At the r²SCAN level, Co5Pd (No. 65) shows a mean interband ε″ (800–2500 nm) of 38.
At the r2SCAN+rVV10 level, C9H13ClN2O2 (No. 2) shows a 24 component of the elastic stiffness tensor in Voigt notation of -2.1 GPa, a 25 component of the elastic stiffness tensor in Voigt notation of 1.3 GPa, a 26 component of the elastic stiffness tensor in Voigt notation of 0.6 GPa, a 34 component of the elastic stiffness tensor in Voigt notation of 3.1 GPa, a 35 component of the elastic stiffness tensor in Voigt notation of 2.2 GPa and a 36 component of the elastic stiffness tensor in Voigt notation of -0.2 GPa.
At the r2SCAN with spin–orbit coupling level, Sr3Te2S (No. 164) shows an undoped electrical conductivity over relaxation time at 900 K of 9.5e-05 ×10¹⁸ per Ω m s.
At the PET-MAD-S 1.6 (machine-learned potential) level, Cd2Mg2ZnSe5 (No. 160) shows a Hill shear modulus of 18.53 GPa, an E_VRH of 49.44 GPa, a second-order elastic constant C11 of 77.20 GPa, a second-order elastic constant C12 of 36.47 GPa, a second-order elastic constant C13 of 32.32 GPa and a second-order elastic constant C33 of 90.75 GPa.
According to r²SCAN, NbNi14In (P4/mmm) has a calculated band gap Eg of 0.0 eV.
According to GGA-PBEsol, CuCrTe2 (No. 166) (at 6 GPa) has a net magnetization of 0.6 μB/atom.
At the r²SCAN level, Mn17Fe12 (No. 217) shows an average Bader volume per Mn atom of 12.8 Å^3 and an average Bader volume per Fe atom of 13.5 Å^3.
At the r2SCAN+rVV10 level, CuIn5Te8 (P-42m) (at 600 K) shows a median MFP of heat-carrying phonons of 23 nm, a median vg of heat-carrying phonons of 1.4 km s⁻¹ and a κ-weighted median phonon relaxation time of 14 ps.
According to DD-RSH-CAM, F on S's site in Sc2S3 (P-1) (site 2i at 0.35 0.22 0.38) has a transition level ε(1+/0) measured from the VBM of 2.60 eV and a transition level ε(1+/0) measured down from the CBM of 0.04 eV.
At the r²SCAN level, DyIrSi (No. 62) shows a 11 component of the elastic stiffness tensor in Voigt notation of 264 GPa, a 12 component of the elastic stiffness tensor in Voigt notation of 83.3 GPa, a 13 component of the elastic stiffness tensor in Voigt notation of 126 GPa, a 22 component of the elastic stiffness tensor in Voigt notation of 265 GPa, a 23 component of the elastic stiffness tensor in Voigt notation of 128 GPa and a 33 component of the elastic stiffness tensor in Voigt notation of 196 GPa.
At the r2SCAN with spin–orbit coupling level, Hf2ZrNi4Bi2Sb2 (I-42m) (remark: The undoped crystal's own electrons and holes change the coefficient by 10 μV/K or more up to 10¹⁸ per cm³ at 600 K and up to 10¹⁹ at 900 K, and the second set's often at heavier doping and lower temperature too. Those values, of which some even have their sign reversed, hang on the gap, and on giving electrons and holes the same relaxation time. HSE06 gives these bands a gap of 0.61 eV) shows an undoped electrical conductivity over relaxation time at room temperature of 4e-05 ×10¹⁸ per Ω m s, an undoped electrical conductivity over relaxation time at 600 K of 0.032 ×10¹⁸ per Ω m s and an undoped electrical conductivity over relaxation time at 900 K of 0.39 ×10¹⁸ per Ω m s.
At the r2SCAN+U shifted to the HSE06 gap level, Na2RaU2O7 (No. 139) shows a direct absorption onset at α = 1 μm⁻¹ of 4.98 eV, a calculated absorption threshold measured from the band-gap energy of 1.17 eV, a direct absorption onset at α = 10 μm⁻¹ of 5.24 eV, a 589 nm absorption coefficient due to k-conserving transitions of 0.00 per μm and an ideal solar cell efficiency η (thickness L = 0.5 μm, direct absorption) of 0.1 %.
At the r²SCAN level, SrIrCu3 (No. 63) shows a L* value of 78, a CIELAB a* of -1, a b* coordinate in CIELAB colour space of 2 and a chroma in the CIE L*a*b* colour space of 2.
At the r2SCAN+rVV10 level, RbSrCdCl5 (C2/c) shows an electric field gradient Vzz at Rb of 4.37 ×10²¹ V/m², a Rb-site field-gradient asymmetry parameter of 0.10, a magnitude of CQ(Rb) of 14.1 MHz, a highest nuclear quadrupole resonance frequency of rubidium of 7.06 MHz, an electric field gradient Vzz at Sr of -6.19 ×10²¹ V/m² and a Sr-site field-gradient asymmetry parameter of 0.01.
According to r²SCAN, La3RhSn3 (No. 12) has a 46 component of the elastic stiffness tensor in Voigt notation of 0.3 GPa.
At the r²SCAN level, a randomly mixed alloy of Nb3Te0.25Ga0.75 (No. 223) shows a mean first-shell distance R for Nb–Te pairs of 2.95 Å and a mean first-shell distance R for Nb–Ga pairs of 2.89 Å.